| Formula | Space group | Case | Theory | Net spin moment of the cell [μB] | Largest spin moment on one atom [μB] |
|---|---|---|---|---|---|
| chalcopyrite CuAlS2 | I-42d | Bi substituting for S, 1 in 16 | r²SCAN+D3(BJ) | 1 | 0.210 |